DFT results

B1 germanium carbide
functional: MACE-MPA-0 (machine-learned potential)
volume of the conventional unit cell (Z = 4): 88.36 Å³